Simulation summary

Within DFT (r2SCAN), MgTa4N3 [P-1] is found to have a shear modulus of 104 GPa and a Young's modulus of 274 GPa.
Fe6ScP4 [P-6m2, #187] was studied in DFT (r2SCAN), where its shear modulus equals 103 GPa, its Young's modulus equals 245 GPa, its Poisson ratio equals 0.19, its density equals 6.36 g/cm³, its hydrostatic bulk modulus equals 132 GPa and its universal anisotropy index equals 0.01.
Within DFT (r2SCAN), MgAg4O6 [R-3m, #166] is found to have a shear modulus of 16.4 GPa, a Young's modulus of 45.4 GPa, a Poisson ratio of 0.38, a density of 5.22 g/cm³, a hydrostatic bulk modulus of 62.4 GPa and a universal anisotropy index of 5.9.
LuBi3O6 [R-3] was studied in DFT (r2SCAN), where its shear modulus equals 34.7 GPa, its Young's modulus equals 87.3 GPa, its Poisson ratio equals 0.26, its density equals 8.83 g/cm³, its hydrostatic bulk modulus equals 60.1 GPa and its universal anisotropy index equals 0.15.
Within DFT (PBEsol), Cu3Au-type Ir3V is found to have a shear modulus of 236 GPa and a Young's modulus of 580 GPa.
Within DFT (r2SCAN), Ga4Zn2Sr3 [C2/m, #12] is found to have a shear modulus of 20.0 GPa, a Young's modulus of 51.6 GPa, a Poisson ratio of 0.29, a density of 4.86 g/cm³, a hydrostatic bulk modulus of 35.7 GPa and a universal anisotropy index of 5.1.
In2Y4O9 [P21/c, #14] was studied in DFT (r2SCAN), where its shear modulus equals 50 GPa and its Young's modulus equals 126 GPa.
α-NaFeO2-type SrHfN2 [R-3m] was studied in DFT (r2SCAN), where its shear modulus equals 123 GPa, its Young's modulus equals 297 GPa, its Poisson ratio equals 0.20, its density equals 8.56 g/cm³, its hydrostatic bulk modulus equals 168 GPa and its universal anisotropy index equals 0.10.
BiRhMg2 [P4/mmm, #123] was studied in DFT (r2SCAN), where its shear modulus equals 17.6 GPa, its Young's modulus equals 48.1 GPa, its Poisson ratio equals 0.37, its density equals 7.32 g/cm³, its hydrostatic bulk modulus equals 53.5 GPa and its universal anisotropy index equals 4.1.
ZnYCsTe3 [Cmcm, #63] was studied in DFT (r2SCAN), where its shear modulus equals 12 GPa and its Young's modulus equals 31 GPa.
Al3Ta [Pm-3m, #221] was studied in DFT (r2SCAN), where its shear modulus equals 72 GPa and its Young's modulus equals 184 GPa.
Within DFT (r2SCAN), Zn7Pt4La3 [C2/m, #12] is found to have a shear modulus of 24.1 GPa, a Young's modulus of 66.9 GPa, a Poisson ratio of 0.39, a density of 10.2 g/cm³, a hydrostatic bulk modulus of 97.1 GPa and a universal anisotropy index of 0.66.